Calculated properties

formula, space group, system, method, result
orthorhombic Fe2 Ni2 Ta1 Zn1, Imm2, 1 + 1 superlattice, HSE06, electronic density of states near the Fermi level (within about 0.4 eV) 0.420 states/eV per atom; spin polarization around the Fermi energy -9.66 %; largest local magnetic moment (spin contribution) 3.043 Bohr magnetons
tetragonal Ga3 Mg1, I4/mmm, "Li at the Ga position (site 1 of 2), 3.7% Li", PBEsol, electronic density of states near the Fermi level (within about 0.4 eV) 0.366 states/eV per atom